Computed values

formula, symmetry, method, result, measured
kyanite (Al2SiO5), P-1, "r²SCAN, of the electrons alone, at long wavelengths", refractive index 1.710; birefringence 0.014, "refractive index 1.72 (kyanite, at 589 nm, mineral), size of the birefringence 0.016 (kyanite, single crystal, at 589 nm, maximum birefringence)"
ZnScInSe4, R3m, r²SCAN+rVV10, net magnetic moment 0.00 μB/atom, -